With r2SCAN with HSE06 band edges, we obtain for vanadium replacing molybdenum in Y2MoO3(SeO3)3 [P-1, no. 2] a ZPL position for electron capture by a center of charge 0 of 2.92 eV, a Franck–Condon shift for electron capture at charge 0 of 0.95 eV, a mean phonon energy ħω for electron capture at q = 0 of 65 meV, a S (Huang–Rhys, lower bound) for e⁻ capture at q = 0 of 14.7, a configuration-coordinate crossing-point barrier for electron capture by the 0 charge state of 1.02 eV and a luminescence band maximum for radiative capture of an electron by the defect with charge 0 of 1.97 eV.

With r2SCAN+rVV10 with HSE06 band edges, we obtain for fluorine replacing tellurium (FTe) in Ag2HgSnTe2S2 [C2, no. 5] an E(0/+) - E_VBM of 0.65 eV and an E_CBM - E(0/+) of 0.01 eV.

With r²SCAN, we obtain for TlInF6 [P21/m, no. 11] a net magnetization of 0.00 μ_B/atom.

With r²SCAN, we obtain for La5Ni2Pd5 [C2/m, no. 12] a shear modulus G of 15.4 GPa, a Young's modulus (Y) of 43.4 GPa, a ν of 0.41, a mass density of 8.10 g/cm3, a bulk modulus of elasticity of 77.0 GPa and an A_U of 1.1.

With r2SCAN+rVV10, we obtain for Cs2CaZn2S4 [C2/m, no. 12] a m_h* (∥ b) of 0.45 m0, a hole effective mass at 29° from the c* axis of 7.8 m0 and a hole effective mass m_h* at 6° to the [10−1] axis of 20 m0.

With r²SCAN, we obtain for V2NiPd [P4/mmm, no. 123] (remark: With all its spins parallel, the crystal lies 33 meV per spin above this order in r2SCAN, which is far less than in the model. So its spins don't follow the model, and none of these values can be relied on) an antiferromagnetic ordering temperature of 240 K, a magnetic ordering temperature in the mean-field approximation of 347 K, a paramagnetic Curie–Weiss temperature of -199 K, a magnon energy bandwidth of 135 meV, a highest magnon speed of 27 km/s and a lowest magnon propagation speed of 22 km/s.

With r2SCAN+rVV10 with HSE06 band edges, we obtain for a monoclinic Ni3Sn4 (001) contact on cubic ZnGa2O4 (100) (remark: this method failed a lab check: a barrier's change between two metals on one substrate) an n-type Schottky barrier height of 0.98 eV and a p-type Schottky barrier height of 3.44 eV.

With r2SCAN+U+rVV10, we obtain for WTeCl9 [P-1] an abs(m_spin) on W (SOC) of 0.58 Bohr magnetons and a total spin mag. moment incl. SO coupling of 0.95 μB per formula unit.